## lanthanum zinc arsenide LaZn₃As₃ (C2/m)
r2SCAN results
crystallographic density Dx: 5.95 g cm⁻³
signed distance to the hull of all other phases (positive above): 38 meV/atom
atomization energy per atom: 3.11 eV atom⁻¹
D(EF): 0.17 per eV per atom

## magnesium manganese indium oxide MgMnInO₄ (P4₁22), evaluated at temperature T = 600 K
r²SCAN+U results
lattice thermal conductivity κL: 5.6 W m-1 K-1
lattice thermal conductivity without isotope scattering: 5.6 W m-1 K-1
lattice thermal conductivity κL for 100 nm grains: 3.5 W m-1 K-1
lattice heat diffusivity: 1.7 mm²/s
CV: 3.26 MJ/(m³ K)
heat-capacity-weighted anharmonic phonon linewidth as a percentage of frequency: 3.6

## Ba3BiIr2O9 (C2/c)
r2SCAN results
bismuth electric field gradient (Vzz): 2.14 ×10²¹ V/m²
Bi NQCC (absolute value): 21.9 MHz
highest Bi NQR frequency: 3.62 MHz

## Heusler MnFe₂Si, under +3.6% shear between [110] and [001]
r2SCAN results
lowest ω_opt(Γ) (< 0 if imaginary): 252.6 1/cm

## MnGa₂SbO₈ (Cmmm)
r²SCAN+U results
d(log moment)/d(log volume): 0.95
K: 205 GPa

## intermetallic Nb₂Ni₃Pt₄ (C2/m)
r2SCAN results
partial DOS of Nb 4d states at EF per eV and Nb atom: 0.67
partial DOS of Ni 3d states at EF per eV and Ni atom: 0.68
partial DOS of Pt 5d states at EF per eV and Pt atom: 0.32

## indium tin telluride InSnTe (R-3m), n-type conduction
r²SCAN with spin–orbit coupling results
remark: The undoped crystal's own electrons and holes change the coefficient by 10 μV/K or more up to 10¹⁸ per cm³ at 300 K, up to 10¹⁸ at 600 K and up to 10¹⁹ at 900 K, and the second set's often at heavier doping and lower temperature too. Those values hang on the gap, and on giving electrons and holes the same relaxation time. r2SCAN usually makes a gap too narrow. HSE06 gives these bands a gap of 0.20 eV
S at carrier concentration 1e+18 cm⁻³ and T = 300 K: -96 μV/K
S at carrier concentration 1e+19 cm⁻³ and T = 300 K: -53 μV/K
S at carrier concentration 1e+20 cm⁻³ and T = 300 K: -90 μV/K

## magnesium yttrium nickel silicide MgYNi₂Si₂ (P-3m1), (11-20) slab, 6.0 Å thick film
PBEsol results
work function Φ: 4.18 eV

## barium indium oxide Ba₈In₆O₁₇ (C2/m)
r2SCAN results
volume per atom: 17.7 Å³/atom

## rubidium uranium osmium oxide RbUOsO₆ (Imma)
r2SCAN results
convex hull distance ΔE_hull: 8 meV/atom
atomization energy per atom: 5.77 eV atom⁻¹
crystallographic density Dx: 6.74 g cm⁻³
formation enthalpy with spin-orbit coupling: -2.321 eV atom⁻¹

## Cu₂FeGeSe₄ (I-42m)
r2SCAN results
convex hull distance ΔE_hull: 13 meV/atom
atomization energy per atom: 3.63 eV atom⁻¹
crystallographic density Dx: 5.48 g cm⁻³
observed: density = 5.47 g/cm³ (tetragonal, calculated from X-ray cell)

## calcium aluminum arsenide Ca₃AlAs₃ (Pnma), n-type conduction
HSE06 with spin–orbit coupling results
S at carrier concentration 1e+18 cm⁻³ and T = 600 K: -499 μV/K
S at carrier concentration 1e+19 cm⁻³ and T = 600 K: -303 μV/K
S at carrier concentration 1e+20 cm⁻³ and T = 600 K: -127 μV/K